TbCuAl (Imma, no. 74) was studied in r2SCAN meta-GGA (remark: 4f moments left out), where its total spin moment per formula unit equals 0.00 μB. MnPt₂AsF₃ (Pc, no. 7) was studied in r2SCAN+rVV10, where its total spin moment per formula unit equals 0.00 μB.